First-principles data

## tetragonal InTe (I4/mcm)
r2SCAN results
unit cell volume (16 atoms): 533.1 Å³

## In4GaP5 (I-4m2)
SevenNet-0 (machine-learned potential) results
unit-cell volume: 504.2 Å³
number of formula units Z: 2